When Cu3Co4ZrO12 [No. 204] is calculated with r2SCAN+U, the elastic stiffness constant C11 is 426 GPa, the elastic stiffness constant C12 is 159 GPa and the elastic stiffness constant C44 is 118 GPa.